Computed values

formula	space group	case	theory	remark	result
BaSe2O6	R3	-	optB86b-vdW	-	conduction-band effective mass 1.55 m₀
Nb2O3I4	C2/c, monoclinic	-	r2SCAN+D4	-	bulk modulus 19 GPa
chalcopyrite CuBSe2	-	neutral B-site vacancy (VB), B-rich	r2SCAN	-	formation energy 0.69 eV
Ga7AlAs8	F-43m	As on Ga's site, site 4a at 0 0 0	HSE06	further charges may be stable	full width at half maximum of the emission band at 300 K for hole capture at charge 0 0.21 eV
P2/c GdTaO4(001)/Cmcm Ta3N5(110)	-	-	r2SCAN+rVV10	-	work of separation 1.49 J m-2; closest atomic contact across the interface 2.01 Å; interface dipole (ID) -0.361 eV
HfPt2Au	I4/mmm, tetragonal	(001) biaxial strain, ε = +1%	HSE06	-	minimum optical phonon frequency ω_min at the Γ point (imaginary modes negative) 110.2 cm⁻¹
Sn3Pb2S2Se3	Imm2, orthorhombic	-	PET-OMat-S (machine-learned potential)	-	mean atomic volume 27.7 Å³/atom
ScPtAgZn	-	slab cut parallel to the (110) plane, around 9 Å in thickness	PBEsol	doubtful	DOS near E_F (about ±0.2 eV) 0.480 states/eV per atom
Ruddlesden-Popper Sr3Cr2O7	I4/mmm	-	r2SCAN+U	-	largest sphere-integrated spin magnetic moment 1.65 μB
Fe9Co4	I4/m, tetragonal	-	r2SCAN	-	magnetization M 2.46 μB per atom
In4SnS8 (stannum indium sulfide)	R3m, rhombohedral	-	r2SCAN+rVV10	-	mean atomic volume 23.4 Å³/atom
Ba2CrSnO6	I4/mmm, tetragonal	-	r2SCAN+U	-	energy above hull (E_hull) 78 meV/atom; density ρ 6.87 g/cm3; formation energy with SOC -2.526 eV atom⁻¹
CaCoNiGe2	I-4m2, tetragonal	(001) biaxial strain, ε = -3%	PBEsol	-	strain component in the direction normal to (001) 3.334 %
Ba3Si2B6O16	P-1, triclinic	-	r2SCAN	-	elastic stiffness constant C44 43.2 GPa; elastic stiffness constant C55 72.3 GPa; elastic stiffness constant C66 38.3 GPa; elastic stiffness constant C14 -2.6 GPa; elastic stiffness constant C15 1.3 GPa; elastic stiffness constant C16 -3.2 GPa
FePdCu2	P4mm, tetragonal	-	r2SCAN	-	magnetization M 0.82 μB per atom
Ba4BiSbO	I4mm	electrons	HSE06 + spin-orbit coupling	-	maximum power factor divided by relaxation time at 600 K with a Seebeck coefficient magnitude of at least 100 μV/K 6.1 ×10¹⁰ W/(m K² s); maximum power factor divided by relaxation time at 900 K with a Seebeck coefficient magnitude of at least 100 μV/K 14 ×10¹⁰ W/(m K² s)
Si2GeAl	Cm, monoclinic	lattice parameters set to Si2GeSn values	rMS-RPBEl	-	DOS near E_F (about ±0.2 eV) 0.361 states/eV per atom; ⟨v_F⟩ 7.985 10⁵ m/s
Nb6VFe	I4/mmm	-	r2SCAN	-	zz component of the V electric-field-gradient tensor in its principal axis system -3.13 ×10²¹ V/m²; asymmetry parameter of the electric field gradient at V 0.22; magnitude of C_Q(V) 3.93 MHz; highest V NQR frequency 0.839 MHz; zz component of the Fe electric-field-gradient tensor in its principal axis system -0.90 ×10²¹ V/m²; asymmetry parameter of the electric field gradient at Fe 0.22
KHfS3	C2/c, monoclinic	-	r2SCAN + spin-orbit coupling	-	valence-band spin splitting 0.00 meV; spin-splitting parameter α of the valence band 0.00 eV Å; energy separation of the spin-split conduction bands 0.00 meV; linear spin-splitting coefficient of the conduction band 0.00 eV Å
Tl2ZnFeF6	Immm	-	r2SCAN+U	-	zz component of the Tl electric-field-gradient tensor in its principal axis system -1.05 ×10²¹ V/m²; asymmetry parameter of the electric field gradient at Tl 0.10; zz component of the Zn electric-field-gradient tensor in its principal axis system -1.04 ×10²¹ V/m²; asymmetry parameter of the electric field gradient at Zn 0.22; magnitude of C_Q(Zn) 3.08 MHz; highest Zn NQR frequency 0.915 MHz
Zn2NF (zinc nitride fluoride)	Pna21, orthorhombic	-	r2SCAN	-	electron effective mass along the a axis 0.38 m₀; electron mass parallel to the b-axis 0.38 m₀; electron effective mass along c 0.39 m₀
Eu2H3I	P-3m1, trigonal	-	SevenNet-l3i5 (machine-learned potential)	-	minimum optical phonon frequency ω_min at the Γ point (imaginary modes negative) 61.07 cm⁻¹
La5Te6	C2/m	-	r2SCAN+rVV10	-	elastic stiffness constant C11 77.8 GPa; elastic stiffness constant C12 21.8 GPa; elastic stiffness constant C13 36.2 GPa; elastic stiffness constant C22 77.0 GPa; elastic stiffness constant C23 35.8 GPa; elastic stiffness constant C33 63.3 GPa
SrMgPd	Pnma, orthorhombic	-	r2SCAN	-	formation energy -0.54 eV atom⁻¹